Task: estimate the HSE06 hybrid DFT result for Mo2Co5Rh [Amm2] (remark: doubtful: it includes the strain energy of another functional's geometry).
Answer: formation energy from the elements 0.20 eV atom⁻¹

Task: estimate the r²SCAN+U result for a (11-20) slab of GaCr(BO₃)₂ [R-3, rhombohedral] (O-terminated, with 2 O beneath, from the bulk band edges).
Answer: valence band maximum below the vacuum level 7.55 eV

Q: What does r2SCAN meta-GGA give for Ta4BC2 [Cmcm]?
A: The Drude plasma energy ħΩ_p is 3.40 eV, the square root of the mean-square Fermi velocity is 4.10 ×10⁵ m/s, the electrical resistivity times electron MFP is 18.7 ×10⁻¹⁶ Ω m², the smallest intraband plasma frequency is 2.92 eV, the largest intraband plasma frequency is 3.92 eV and the figure of merit ρλ along the optimal transport axis is 15.9 ×10⁻¹⁶ Ω m².

Q: What does r²SCAN+SOC give for valence-band holes in YSc₃(BO₃)₄ [P-1, triclinic]?
A: The maximum S²σ/τ at 300 K is 21 ×10¹⁰ W/(m K² s), the maximum S²σ/τ at 600 K is 29 ×10¹⁰ W/(m K² s) and the maximum S²σ/τ at 900 K is 30 ×10¹⁰ W/(m K² s).

Task: estimate the TASK result for Pb₄Ge₃Sn [Cmm2, orthorhombic].
Answer: calculated energy band gap 0.00 eV

Task: estimate the r²SCAN shifted to the HSE06 gap+SOC result for Ba₅SnBi₂ [Pnma, orthorhombic].
Answer: calculated energy difference ΔE (absorption onset minus band gap) 0.11 eV, E_onset (direct absorption, α = 10/μm) 1.08 eV, direct contribution to the absorption coefficient at 589 nm 42 per μm and η_max of an ideal 0.5 μm thick solar cell (direct transitions only) 15.5 %

Q: What does r²SCAN+U give for AgCuFeO₄ [C2/m, monoclinic]?
A: The E_hull is 115 meV per atom and the crystal density is 5.91 g/cm^3.

Q: What does r2SCAN meta-GGA give for Zr₂Co₂Ir₂ZnAl [P-4m2, tetragonal]?
A: The magnitude of the Zn quadrupole coupling constant is 0.810 MHz, the highest Zn NQR frequency is 0.225 MHz, the principal EFG component V_zz at the Al site is 0.11 ×10²¹ V/m², the aluminum electric field gradient (EFG) asymmetry parameter is 0.92, the magnitude of the Al quadrupole coupling constant is 0.387 MHz and the highest Al NQR frequency is 0.104 MHz.

Task: estimate the r²SCAN+U+rVV10 result for KPbMn₂Br₈ [P-3, trigonal].
Answer: spontaneous magnetization 0.27 T and electron spin polarisation at ε_F 100 %

Task: estimate the r2SCAN meta-GGA result for langasite-type SNGS.
Answer: average Bader volume of Sr 17.1 Å³, average Bader volume of Ga 8.1 Å³, average Bader volume of Nb 8.8 Å³, average Bader volume of Si 2.9 Å³ and average Bader volume of O 15.2 Å³

Q: What does DFT (PBEsol) give for RuSn [Pm-3m, cubic]?
A: The G_VRH is 69.05 GPa, the VRH Young's modulus is 185.1 GPa, the elastic stiffness constant C11 is 327.3 GPa, the elastic stiffness constant C12 is 126.0 GPa, the elastic stiffness constant C44 is 53.43 GPa and the maximum zone-centre vibrational frequency of the computational cell is 224.0 cm⁻¹.

Task: estimate the r2SCAN meta-GGA result for Sr₂Cu₄SnAs₃ [P-4m2, tetragonal].
Answer: Cu 3d orbital occupancy per atom 9.8, copper 3d band centre (filled states only, Fermi level at zero) -3.04 eV, Sn 5s orbital occupancy per atom 1.6, tin 5s band centre (filled states only, Fermi level at zero) -7.17 eV, Sn 5p orbital occupancy per atom 3.0 and tin 5p band centre (filled states only, Fermi level at zero) -3.17 eV